type-II clathrate Na3Si17 | DFT-PBEsol | volume of the unit cell (Z = 8): 3168 Å³
Na6CuGe2 (R-3m) | DFT-r2SCAN | unit cell volume (hexagonal axes): 649.9 Å³ | number of atoms in the cell: 27 | volume per atom: 24.07 Å³
tetragonal K2Np4O13 (I4/mmm, #139) | DFT-r2SCAN | volume of the conventional unit cell (Z = 2): 581.4 Å³
rhombohedral KBiSn2O6 (R3, #146) | LDA+U | unit cell volume (hexagonal axes): 396.5 Å³ | number of formula units Z: 3 | volume per atom: 13.22 Å³